La-Sc-Ni-Sn compound LaScNi₂Sn₂ [P-3m1, trigonal], 2 GPa by HISS (remark: without LO-TO splitting) -> maximum zone-center phonon frequency (no LO-TO splitting) 249 cm^-1